Simulation summary

| Formula | Symmetry | Functional | Volume [Å³/atom] |
|---|---|---|---|
| La2ScPt4Sn3 | P-4m2 | r²SCAN | 22.8 |
| beta-ditantalum hydride | C222 | r²SCAN | 12.9 |
| Pd3PtTe6 | Cm | PBEsol | 23.1 |
| Hf7SiO16 | P1 | r²SCAN | 11.2 |